Computed values

Formula & Symmetry & Theory & Result \\
\hline
Zn4KSb3O12 & R3, #146 & DFT (r2SCAN) & Fröhlich coupling constant α for electrons 1.35; polaronic binding energy of a conduction electron 85 meV; electron-polaron mass m$_{pol}$ 0.37 m0; dimensionless Fröhlich hole–phonon coupling constant 7.94; mean longitudinal optical phonon energy 62 meV \\
rhombohedral MgAl$_{2}$SnO$_{6}$ & R3, rhombohedral & DFT (r2SCAN) & Fröhlich coupling constant α for electrons 1.58; polaronic binding energy of a conduction electron 145 meV; electron-polaron mass m$_{pol}$ 0.55 m0; mean longitudinal optical phonon energy 90 meV \\
orthorhombic Al$_{2}$SnO$_{5}$ & Cmcm, orthorhombic & DFT (r2SCAN) & Fröhlich coupling constant α for electrons 2.10; polaronic binding energy of a conduction electron 154 meV; electron-polaron mass m$_{pol}$ 0.62 m0; mean longitudinal optical phonon energy 71 meV \\
orthorhombic Sm$_{3}$NS$_{3}$ & Pnma, orthorhombic & DFT (r2SCAN) & Fröhlich coupling constant α for electrons 1.39; polaronic binding energy of a conduction electron 58 meV; electron-polaron mass m$_{pol}$ 0.70 m0; mean longitudinal optical phonon energy 41 meV \\
cubic lithium tetrafluoroantimonate & P2$_{1}$3, cubic & DFT (r2SCAN) & Fröhlich coupling constant α for electrons 11.8; mean longitudinal optical phonon energy 36 meV \\
monoclinic Ba$_{2}$SrIn$_{2}$As$_{4}$ & C2/m, monoclinic & r2SCAN+rVV10 and r2SCAN & Fröhlich coupling constant α for electrons 0.710; polaronic binding energy of a conduction electron 14 meV; electron-polaron mass m$_{pol}$ 0.30 m0; dimensionless Fröhlich hole–phonon coupling constant 1.01; hole polaron binding energy 20 meV; polaronic hole mass 0.72 m0 \\
monoclinic Ca$_{2}$BiF & P2$_{1}$/c, monoclinic & r2SCAN+rVV10 and r2SCAN & Fröhlich coupling constant α for electrons 1.27; polaronic binding energy of a conduction electron 31 meV; electron-polaron mass m$_{pol}$ 0.57 m0; mean longitudinal optical phonon energy 23 meV \\
tetragonal Cu$_{2}$GaAlS$_{4}$ & I$\bar{4}$2m, tetragonal & DFT (r2SCAN) & Fröhlich coupling constant α for electrons 0.343; polaronic binding energy of a conduction electron 15 meV; electron-polaron mass m$_{pol}$ 0.26 m0; dimensionless Fröhlich hole–phonon coupling constant 0.659; hole polaron binding energy 29 meV; polaronic hole mass 1.0 m0 \\
YCuSe2 & C2/m & DFT (r2SCAN) & Fröhlich coupling constant α for electrons 1.21; polaronic binding energy of a conduction electron 33 meV; electron-polaron mass m$_{pol}$ 1.2 m0; dimensionless Fröhlich hole–phonon coupling constant 0.951; hole polaron binding energy 26 meV; polaronic hole mass 0.68 m0 \\
trigonal SrCa$_{2}$O$_{3}$ & P$\bar{3}$m1, trigonal & DFT (r2SCAN) & Fröhlich coupling constant α for electrons 2.41; polaronic binding energy of a conduction electron 163 meV; electron-polaron mass m$_{pol}$ 0.94 m0; dimensionless Fröhlich hole–phonon coupling constant 3.91; hole polaron binding energy 271 meV; polaronic hole mass 3.7 m0 \\
cristobalite-type boron arsenate & I$\bar{4}$, tetragonal & DFT (r2SCAN) & Fröhlich coupling constant α for electrons 1.60; polaronic binding energy of a conduction electron 168 meV; electron-polaron mass m$_{pol}$ 0.90 m0; mean longitudinal optical phonon energy 103 meV \\
skutterudite Co$_{2}$Ge$_{3}$S$_{3}$ & R$\bar{3}$, rhombohedral & DFT (r2SCAN) & Fröhlich coupling constant α for electrons 0.434; polaronic binding energy of a conduction electron 14 meV; electron-polaron mass m$_{pol}$ 1.5 m0; dimensionless Fröhlich hole–phonon coupling constant 0.194; hole polaron binding energy 6.4 meV; polaronic hole mass 0.28 m0 \\
monoclinic NdGeBO$_{5}$ & P2$_{1}$/c, monoclinic & DFT (r2SCAN) & Fröhlich coupling constant α for electrons 2.07; polaronic binding energy of a conduction electron 146 meV; electron-polaron mass m$_{pol}$ 0.78 m0; dimensionless Fröhlich hole–phonon coupling constant 8.42; mean longitudinal optical phonon energy 69 meV \\
cubic Hg$_{3}$Se$_{2}$Cl$_{2}$ & I2$_{1}$3, cubic & r2SCAN+rVV10 and r2SCAN & Fröhlich coupling constant α for electrons 1.75; polaronic binding energy of a conduction electron 31 meV; electron-polaron mass m$_{pol}$ 0.42 m0; dimensionless Fröhlich hole–phonon coupling constant 4.93; hole polaron binding energy 91 meV; mean longitudinal optical phonon energy 17 meV \\
Ga2(SeO4)3 & R-3 & DFT (r2SCAN) & Fröhlich coupling constant α for electrons 2.32; polaronic binding energy of a conduction electron 136 meV; electron-polaron mass m$_{pol}$ 0.82 m0; dimensionless Fröhlich hole–phonon coupling constant 9.98; mean longitudinal optical phonon energy 57 meV \\
rhombohedral CsHoS$_{2}$ & R$\bar{3}$m, rhombohedral & r2SCAN+rVV10 and r2SCAN & Fröhlich coupling constant α for electrons 1.83; polaronic binding energy of a conduction electron 62 meV; electron-polaron mass m$_{pol}$ 0.68 m0; dimensionless Fröhlich hole–phonon coupling constant 2.38; hole polaron binding energy 80 meV; polaronic hole mass 1.4 m0 \\
chalcopyrite lithium gallium telluride & I$\bar{4}$2d, tetragonal & r2SCAN+rVV10 and r2SCAN & Fröhlich coupling constant α for electrons 0.674; polaronic binding energy of a conduction electron 19 meV; electron-polaron mass m$_{pol}$ 0.71 m0; dimensionless Fröhlich hole–phonon coupling constant 0.572; hole polaron binding energy 16 meV; polaronic hole mass 0.44 m0 \\
monoclinic Sr$_{3}$PtGa$_{10}$O$_{20}$ & C2/m, monoclinic & DFT (r2SCAN) & Fröhlich coupling constant α for electrons 2.40; polaronic binding energy of a conduction electron 107 meV; electron-polaron mass m$_{pol}$ 0.58 m0; dimensionless Fröhlich hole–phonon coupling constant 9.93; mean longitudinal optical phonon energy 43 meV \\
monoclinic Ga$_{4}$GeS$_{7}$ & Pc, monoclinic & DFT (r2SCAN) & Fröhlich coupling constant α for electrons 1.46; polaronic binding energy of a conduction electron 37 meV; electron-polaron mass m$_{pol}$ 0.50 m0; dimensionless Fröhlich hole–phonon coupling constant 3.73; hole polaron binding energy 100 meV; polaronic hole mass 7.2 m0 \\
monoclinic ZnSeO$_{3}$·H$_{2}$O & P2$_{1}$/c, monoclinic & r2SCAN+rVV10 and r2SCAN & Fröhlich coupling constant α for electrons 4.97; polaronic binding energy of a conduction electron 317 meV; electron-polaron mass m$_{pol}$ 13 m0; mean longitudinal optical phonon energy 60 meV \\
Cs2MoO2S2 & P21/c & r2SCAN+rVV10 and r2SCAN & Fröhlich coupling constant α for electrons 8.89; dimensionless Fröhlich hole–phonon coupling constant 8.60; mean longitudinal optical phonon energy 20 meV \\
orthorhombic LiInGeO$_{4}$ & Pnma, orthorhombic & DFT (r2SCAN) & Fröhlich coupling constant α for electrons 1.64; polaronic binding energy of a conduction electron 110 meV; electron-polaron mass m$_{pol}$ 0.47 m0; dimensionless Fröhlich hole–phonon coupling constant 4.67; hole polaron binding energy 331 meV; mean longitudinal optical phonon energy 66 meV \\
rhombohedral Sr$_{7}$Sn(BO$_{3}$)$_{6}$ & R$\bar{3}$, rhombohedral & DFT (r2SCAN) & Fröhlich coupling constant α for electrons 3.56; polaronic binding energy of a conduction electron 180 meV; electron-polaron mass m$_{pol}$ 1.4 m0; mean longitudinal optical phonon energy 48 meV \\
triclinic P$_{2}$S$_{7}$ & P$\bar{1}$, triclinic & r2SCAN+rVV10 and r2SCAN & Fröhlich coupling constant α for electrons 0.896; polaronic binding energy of a conduction electron 38 meV; dimensionless Fröhlich hole–phonon coupling constant 0.995; hole polaron binding energy 43 meV; polaronic hole mass 2.4 m0; mean longitudinal optical phonon energy 43 meV \\
trigonal Ba$_{3}$Hf$_{2}$TiO$_{9}$ & P$\bar{3}$m1, trigonal & DFT (r2SCAN) & Fröhlich coupling constant α for electrons 2.66; polaronic binding energy of a conduction electron 205 meV; electron-polaron mass m$_{pol}$ 1.6 m0; dimensionless Fröhlich hole–phonon coupling constant 3.63; hole polaron binding energy 285 meV; polaronic hole mass 4.6 m0 \\
hexagonal KGe$_{3}$TaO$_{9}$ & P$\bar{6}$c2, hexagonal & DFT (r2SCAN) & Fröhlich coupling constant α for electrons 2.85; polaronic binding energy of a conduction electron 178 meV; electron-polaron mass m$_{pol}$ 1.1 m0; dimensionless Fröhlich hole–phonon coupling constant 8.02; mean longitudinal optical phonon energy 60 meV \\
tetragonal BaLa$_{2}$Sc$_{2}$O$_{7}$ & P4$_{2}$/mnm, tetragonal & DFT (r2SCAN) & Fröhlich coupling constant α for electrons 2.99; polaronic binding energy of a conduction electron 207 meV; mean longitudinal optical phonon energy 66 meV \\
rhombohedral GaSiTe & R$\bar{3}$m, rhombohedral & r2SCAN+rVV10 and r2SCAN & Fröhlich coupling constant α for electrons 0.150; polaronic binding energy of a conduction electron 3.7 meV; electron-polaron mass m$_{pol}$ 0.26 m0; dimensionless Fröhlich hole–phonon coupling constant 0.183; hole polaron binding energy 4.5 meV; polaronic hole mass 0.26 m0 \\
cubic calcium nitride fluoride & Fd$\bar{3}$m, cubic & DFT (r2SCAN) & Fröhlich coupling constant α for electrons 2.12; polaronic binding energy of a conduction electron 121 meV; electron-polaron mass m$_{pol}$ 0.74 m0; mean longitudinal optical phonon energy 56 meV \\
trigonal BaPdWO$_{6}$ & P312, trigonal & DFT (r2SCAN) & Fröhlich coupling constant α for electrons 5.10; polaronic binding energy of a conduction electron 237 meV; dimensionless Fröhlich hole–phonon coupling constant 3.46; hole polaron binding energy 160 meV; polaronic hole mass 3.3 m0; mean longitudinal optical phonon energy 45 meV \\
orthorhombic Sr$_{2}$Ga$_{2}$O$_{5}$ & Pbca, orthorhombic & DFT (r2SCAN) & Fröhlich coupling constant α for electrons 2.13; polaronic binding energy of a conduction electron 115 meV; electron-polaron mass m$_{pol}$ 0.56 m0; dimensionless Fröhlich hole–phonon coupling constant 8.64; mean longitudinal optical phonon energy 52 meV \\
erniggliite (Tl$_{2}$SnAs$_{2}$S$_{6}$) & - & r2SCAN+rVV10 and r2SCAN & Fröhlich coupling constant α for electrons 1.19; polaronic binding energy of a conduction electron 24 meV; electron-polaron mass m$_{pol}$ 0.46 m0; dimensionless Fröhlich hole–phonon coupling constant 2.19; hole polaron binding energy 45 meV; polaronic hole mass 1.8 m0 \\